DFT results

Q: What does vdW-DF3-opt1 give for Zr4TeSe3 [I4mm]?
A: The unit cell volume is 342.9 Å³ and the number of formula units Z is 2.